First-principles data

1. CsHoZnTe3 in Cmcm: PBE+D3 volume of the conventional unit cell (24 atoms) 835.4 Å³
2. Al7Ge9Te8 in R3m: optB86b-vdW volume of the conventional unit cell (hexagonal axes, Z = 3) 2052 Å³, volume per atom 28.50 Å³